{"formula": "BaCuZnSn", "sg": "R3m", "xc": "DFT-r2SCAN", "cell volume V (hexagonal axes) [Å³]": 312.8, "number of atoms in the cell": 12}
{"formula": "Sc2NiIn2Sn4", "sg": "Cmmm", "xc": "DFT-PBEsol", "cell volume V (18 atoms) [Å³]": 388.5}